## Y₂O₃ (yttrium oxide), vacancy-assisted diffusion of substitutional Cl on O sites, bixbyite, 3+ charge state
r2SCAN results
remark: this method missed its lab check
ΔEm for three-dimensional migration: 1.80 eV